DFT results

Ca$_{3}$MgIn$_{3}$ (space group C2/m) was studied in r2SCAN, where its energy above hull (E$_{hull}$) equals 49 meV/atom, its cohesive energy per atom equals 2.63 eV/atom, its N(E$_{F}$) equals 0.64 per eV per atom, its Sommerfeld parameter γ from the bare DOS at E$_{F}$ equals 10.57 mJ/(mol K²) and its density ρ equals 3.89 g cm⁻³.
Within r2SCAN, Ca$_{2}$MgPd$_{3}$Ga$_{4}$ (space group P$\bar{4}$m2) is found to have an energy above hull (E$_{hull}$) of 67 meV/atom, a cohesive energy per atom of 3.60 eV/atom, a N(E$_{F}$) of 0.52 per eV per atom, a Sommerfeld parameter γ from the bare DOS at E$_{F}$ of 12.1 mJ/(mol K²) and a density ρ of 6.03 g cm⁻³.
LaCoCuGa$_{2}$ (space group P4/nmm) was studied in r2SCAN, where its energy above hull (E$_{hull}$) equals 124 meV/atom, its cohesive energy per atom equals 4.01 eV/atom, its N(E$_{F}$) equals 0.47 per eV per atom, its Sommerfeld parameter γ from the bare DOS at E$_{F}$ equals 5.60 mJ/(mol K²) and its density ρ equals 7.40 g cm⁻³.
Within r2SCAN, ScZr$_{3}$Ir$_{2}$ (space group Pmc2$_{1}$) is found to have an energy above hull (E$_{hull}$) of 0.0 meV/atom, a cohesive energy per atom of 6.69 eV/atom, a N(E$_{F}$) of 0.81 per eV per atom, a Sommerfeld parameter γ from the bare DOS at E$_{F}$ of 11.52 mJ/(mol K²), a density ρ of 9.51 g cm⁻³ and a DFT+SOC formation energy of -0.804 eV/atom.
Ag12Au3Sn (space group P4/mmm) was studied in r2SCAN, where its energy above hull (E$_{hull}$) equals 18 meV/atom, its cohesive energy per atom equals 3.03 eV/atom, its N(E$_{F}$) equals 0.27 per eV per atom, its Sommerfeld parameter γ from the bare DOS at E$_{F}$ equals 10.1 mJ/(mol K²), its density ρ equals 11.75 g cm⁻³ and its DFT+SOC formation energy equals -0.028 eV/atom.
Within r2SCAN, Mg$_{8}$Bi (space group I4/mmm) is found to have an energy above hull (E$_{hull}$) of 61 meV/atom, a cohesive energy per atom of 1.80 eV/atom, a N(E$_{F}$) of 0.39 per eV per atom, a Sommerfeld parameter γ from the bare DOS at E$_{F}$ of 8.28 mJ/(mol K²), a density ρ of 3.18 g cm⁻³ and a DFT+SOC formation energy of -0.019 eV/atom.
SrAuGa$_{2}$Al (space group Imm2) was studied in r2SCAN, where its energy above hull (E$_{hull}$) equals 0.0 meV/atom, its cohesive energy per atom equals 3.49 eV/atom, its N(E$_{F}$) equals 0.32 per eV per atom, its Sommerfeld parameter γ from the bare DOS at E$_{F}$ equals 3.70 mJ/(mol K²), its density ρ equals 7.14 g cm⁻³ and its DFT+SOC formation energy equals -0.611 eV/atom.
CuMnHfSe$_{4}$ (space group Imma) was studied in r2SCAN, where its energy above hull (E$_{hull}$) equals 22 meV/atom, its cohesive energy per atom equals 4.35 eV/atom, its N(E$_{F}$) equals 0.29 per eV per atom, its Sommerfeld parameter γ from the bare DOS at E$_{F}$ equals 4.83 mJ/(mol K²), its density ρ equals 6.56 g cm⁻³ and its DFT+SOC formation energy equals -0.974 eV/atom.